Ba3Al3CdAu4 (Cm) / PBEsol / power reflection coefficient at 589 nm: 54.39 % / real refractive index (589 nm): 2.597 / optical extinction coefficient at a wavelength of 589 nm: 3.137 / real refractive index (193 nm): 0.870 / optical extinction coefficient at a wavelength of 193 nm: 1.488